Calculated properties

[r²SCAN+rVV10] Be1 Hg2 Te3(100) surface (space group Cmc21): surface energy = 0.2 J/m2
[HISS+SOC] Cu1 Se3 Tl1 Zr1(110) surface (space group Cmcm), d_slab = 11.0 Å (remark: doubtful: it includes the strain energy of another functional's geometry): surface energy = 0.4 J/m2
[r²SCAN+rVV10] chalcopyrite ZnSiAs2(100) surface: surface energy = 1.1 J/m2
[SevenNet-0 (machine-learned potential)] Co1 In5(100) surface (space group I4/mcm), d_slab = 10.4 Å: surface energy = 0.3 J/m2